r2SCAN+rVV10 run on monoclinic CoPt3Sn2Se12 (P2) finished: Se p-orbital weight at the Fermi level EF = 83 %